MgCuP (space group F-43m, cubic) / LDA / hole mass (harmonic mean over directions): 0.225 m_e
InGa3Sb2As2 (space group Pm, monoclinic) / HSE06 (remark: doubtful: the gap is so narrow that the bands may be inverted) / hole mass (harmonic mean over directions): 0.073 m_e